r²SCAN+U+rVV10 gives CsCo$_2$MnBr$_8$ [R-3] an energy above hull of 82 meV/atom, a states at Fermi level of 0.58 per eV per atom, an unenhanced Sommerfeld coefficient of 16.4 mJ/(mol K²) and a density of 4.42 g/cm³. r²SCAN+rVV10 predicts that InSbS$_2$ [R-3m] has an energy above hull of 107 meV/atom, a cohesive energy of 3.35 eV/atom, a states at Fermi level of 0.15 per eV per atom, an unenhanced Sommerfeld coefficient of 1.40 mJ/(mol K²), a density of 5.08 g/cm³ and a formation energy with spin-orbit coupling of -0.444 eV/atom. r²SCAN predicts that Mg$_{14}$NbCu [P-6m2] has an energy above hull of 105 meV/atom, a cohesive energy of 2.06 eV/atom, a states at Fermi level of 0.42 per eV per atom, an unenhanced Sommerfeld coefficient of 15.7 mJ/(mol K²) and a density of 2.46 g/cm³. r²SCAN+rVV10 gives CeAuSb [P6$_3$/mmc] an energy above hull of 0.0 meV/atom, a cohesive energy of 4.66 eV/atom, a states at Fermi level of 0.05 per eV per atom, an unenhanced Sommerfeld coefficient of 0.36 mJ/(mol K²), a density of 9.75 g/cm³ and a formation energy with spin-orbit coupling of -1.016 eV/atom. r²SCAN predicts that Tl$_2$AgCu$_2$F$_7$ [I4/mmm] has an energy above hull of 43 meV/atom, a cohesive energy of 3.49 eV/atom, a states at Fermi level of 0.14 per eV per atom, an unenhanced Sommerfeld coefficient of 4.1 mJ/(mol K²), a density of 7.25 g/cm³ and a formation energy with spin-orbit coupling of -1.711 eV/atom. r²SCAN predicts that Au4Ga2Bi3 [C2/m] has an energy above hull of 71 meV/atom, a cohesive energy of 2.95 eV/atom, a states at Fermi level of 0.41 per eV per atom, an unenhanced Sommerfeld coefficient of 8.64 mJ/(mol K²), a density of 12.7 g/cm³ and a formation energy with spin-orbit coupling of -0.015 eV/atom. r²SCAN gives FrAuGa [Cmce] an energy above hull of 0.0 meV/atom, a states at Fermi level of 0.03 per eV per atom, an unenhanced Sommerfeld coefficient of 0.24 mJ/(mol K²), a density of 7.42 g/cm³ and a formation energy with spin-orbit coupling of -0.325 eV/atom. r²SCAN predicts that MgPd$_3$B [C2] has an energy above hull of 56 meV/atom, a cohesive energy of 4.52 eV/atom, a states at Fermi level of 0.23 per eV per atom, an unenhanced Sommerfeld coefficient of 2.70 mJ/(mol K²) and a density of 8.48 g/cm³. r²SCAN+U+rVV10 predicts that AgMnBr6 [C2/m] has an energy above hull of 127 meV/atom, a states at Fermi level of 0.29 per eV per atom, an unenhanced Sommerfeld coefficient of 5.36 mJ/(mol K²) and a density of 4.62 g/cm³. r²SCAN predicts that Mg3Pd4Sn [I4/mmm] has an energy above hull of 5 meV/atom, a cohesive energy of 3.79 eV/atom, a states at Fermi level of 0.36 per eV per atom, an unenhanced Sommerfeld coefficient of 6.72 mJ/(mol K²), a density of 7.88 g/cm³ and a formation energy with spin-orbit coupling of -0.690 eV/atom. r²SCAN gives Pb2OsO5 [Immm] an energy above hull of 0.0 meV/atom, a cohesive energy of 4.71 eV/atom, a states at Fermi level of 0.38 per eV per atom, an unenhanced Sommerfeld coefficient of 7.12 mJ/(mol K²), a density of 9.94 g/cm³ and a formation energy with spin-orbit coupling of -1.148 eV/atom. r²SCAN gives Sc$_3$Fe$_2$Ge$_4$ [P-1] an energy above hull of 42 meV/atom, a cohesive energy of 4.69 eV/atom, a states at Fermi level of 0.40 per eV per atom, an unenhanced Sommerfeld coefficient of 8.55 mJ/(mol K²) and a density of 5.77 g/cm³. r²SCAN gives Fe4NdP12 [Im-3, no. 204] an energy above hull of 15 meV/atom, a states at Fermi level of 0.37 per eV per atom, an unenhanced Sommerfeld coefficient of 15.0 mJ/(mol K²) and a density of 5.20 g/cm³. r²SCAN predicts that Mg6AuGa5 [Cmmm] has an energy above hull of 49 meV/atom, a cohesive energy of 2.53 eV/atom, a states at Fermi level of 0.30 per eV per atom, an unenhanced Sommerfeld coefficient of 8.4 mJ/(mol K²), a density of 5.21 g/cm³ and a formation energy with spin-orbit coupling of -0.205 eV/atom. r²SCAN gives CeNi$_4$PdH$_7$ [F-43m] an energy above hull of 32 meV/atom, a cohesive energy of 3.59 eV/atom, a states at Fermi level of 0.22 per eV per atom, an unenhanced Sommerfeld coefficient of 6.6 mJ/(mol K²) and a density of 7.55 g/cm³. r²SCAN predicts that La$_6$Rh$_3$Cu [P2$_1$/m] has an energy above hull of 43 meV/atom, a cohesive energy of 4.91 eV/atom, a states at Fermi level of 0.61 per eV per atom, an unenhanced Sommerfeld coefficient of 14.5 mJ/(mol K²) and a density of 6.82 g/cm³.